With r2SCAN+D4, we obtain for triclinic C14H7O3N2Cl2F in P-1, No. 2 a volume of the conventional unit cell (Z = 2) of 660.0 Å³.
With r2SCAN+SOC, we obtain for tetragonal LaPt2Ge2 in I4/mmm, No. 139 a volume of the conventional unit cell of 196.3 Å³, a number of atoms in the cell of 10 and a volume per atom of 19.63 Å³.
Calculations on Na3Cd2Cl7 in R-3m with vdW-DF3-opt2 yield a volume of the conventional unit cell (hexagonal axes) of 951.1 Å³, a number of atoms in the cell of 36 and a volume per atom of 26.42 Å³.
With DFT (r2SCAN), we obtain for orthorhombic Cs3AlCH2Te2 in Pbca, No. 61 a volume of the conventional unit cell (72 atoms) of 2338 Å³.
Calculations on cubic Rb2LiTlCl6 in Fm-3m, No. 225 with r2SCAN+D4 yield a volume of the conventional unit cell (Z = 4) of 1074 Å³.
Calculations on zinc blende InP with PET-MAD-S 1.6 (machine-learned potential) yield a volume of the conventional unit cell of 205.8 Å³, a number of formula units Z of 4 and a volume per atom of 25.72 Å³.
With DFT-PBEsol, we obtain for rhombohedral Ni3Al3Ga in R-3m, No. 166 a volume of the conventional unit cell (hexagonal axes, Z = 3) of 275.1 Å³.
With DFT (r2SCAN), we obtain for RbNaSiF6 in F-43m a volume of the conventional unit cell (Z = 4) of 527.0 Å³.
With r2SCAN+rVV10, we obtain for hexagonal SnTaTe2 in P-6m2, No. 187 a volume of the conventional unit cell of 112.2 Å³ and a number of formula units Z of 1.
Calculations on monoclinic PbSn5S6 in C2/m, No. 12 with DFT (r2SCAN) yield a volume of the conventional unit cell of 596.1 Å³ and a number of atoms in the cell of 24.
With r2SCAN+rVV10, we obtain for CsGaSe2-mC16 in C2/c a volume of the conventional unit cell of 532.2 Å³, a number of formula units Z of 4 and a volume per atom of 33.26 Å³.
With hybrid DFT (HSE06), we obtain for Ag3CeBi2 in P-3m1 a volume of the conventional unit cell (Z = 1) of 149.9 Å³.
Calculations on orthorhombic EuMg2Ag in Cmcm, No. 63 with PET-OMat-S (machine-learned potential) yield a volume of the conventional unit cell of 411.9 Å³, a number of formula units Z of 4 and a volume per atom of 25.74 Å³.
With r2SCAN+rVV10, we obtain for La2SbF3 in P-3m1 a volume of the conventional unit cell (6 atoms) of 115.0 Å³.
Calculations on trigonal CdCl2 in P3m1, No. 156 with DFT (LDA) yield a volume of the conventional unit cell (9 atoms) of 210.1 Å³ and a volume per atom of 23.34 Å³.
Calculations on elpasolite Rb2NaCrF6 with r2SCAN+U yield a volume of the conventional unit cell (Z = 4) of 592.4 Å³ and a volume per atom of 14.81 Å³.
Calculations on Ba2Ag2Cu2SeS3 in Cm with DFT (LDA) yield a volume of the conventional unit cell of 420.2 Å³, a number of formula units Z of 2 and a volume per atom of 21.01 Å³.
Calculations on orthorhombic CaCo5P3 in Cmcm, No. 63 with DFT (r2SCAN) yield a volume of the conventional unit cell of 456.5 Å³ and a number of formula units Z of 4.
With r2SCAN+U, we obtain for triclinic K2VIO7 in P-1, No. 2 a volume of the conventional unit cell (Z = 2) of 355.7 Å³.
Calculations on trigonal SiGe in P3m1, No. 156 with DFT-PBE yield a volume of the conventional unit cell of 176.9 Å³ and a number of formula units Z of 4.
Calculations on cubic Zn2LaCu in F-43m, No. 216 with LAK yield a volume of the conventional unit cell of 329.4 Å³ and a number of formula units Z of 4.
Calculations on orthorhombic MgV2O5 in Cmcm, No. 63 with r2SCAN+rVV10 yield a volume of the conventional unit cell of 399.4 Å³ and a number of atoms in the cell of 32.
With MACE-MPA-0 (machine-learned potential), we obtain for GaTaO4 in C2/m a volume of the conventional unit cell of 309.7 Å³, a number of formula units Z of 4 and a volume per atom of 12.90 Å³.
With SevenNet-0 (machine-learned potential), we obtain for hexagonal Hf4MgN2Te in P-6m2, No. 187 a volume of the conventional unit cell of 137.7 Å³, a number of atoms in the cell of 8 and a volume per atom of 17.21 Å³.
With DFT (LDA), we obtain for bcc Ba a volume of the conventional unit cell (2 atoms) of 108.6 Å³ and a volume per atom of 54.31 Å³.
With MACE-MPA-0 (machine-learned potential), we obtain for cubic PdAu2Sn in F-43m, No. 216 a volume of the conventional unit cell of 296.5 Å³ and a number of atoms in the cell of 16.
Calculations on monoclinic Se2Br in C2/m, No. 12 with rev-vdW-DF2 yield a volume of the conventional unit cell of 334.6 Å³ and a number of atoms in the cell of 12.
Calculations on tetragonal Ca2ZrRuO6 in P4/mmm, No. 123 with SevenNet-0 (machine-learned potential) (remark: not the ground state) yield a volume of the conventional unit cell (Z = 1) of 133.7 Å³.
With DFT-PBE, we obtain for rhombohedral MgCdSe2 in R3m, No. 160 a volume of the conventional unit cell (hexagonal axes) of 338.8 Å³ and a number of formula units Z of 3.
With DFT (LDA), we obtain for trigonal Ga2NAs in P3m1, No. 156 a volume of the conventional unit cell of 65.74 Å³ and a number of atoms in the cell of 4.
With DFT (LDA), we obtain for cubic KNbCl6 in F-43m, No. 216 a volume of the conventional unit cell (Z = 4) of 857.1 Å³.
Calculations on orthorhombic NbMo in Cmmm, No. 65 with mBEEF yield a volume of the conventional unit cell (4 atoms) of 65.19 Å³ and a volume per atom of 16.30 Å³.